DFT results

- Ba$_{2}$SrSnS$_{4}$ (Imma, no. 74): r²SCAN+rVV10 stiffness matrix element C$_{44}$ 18.4 GPa, stiffness matrix element C$_{55}$ 18.1 GPa, stiffness matrix element C$_{66}$ 49.4 GPa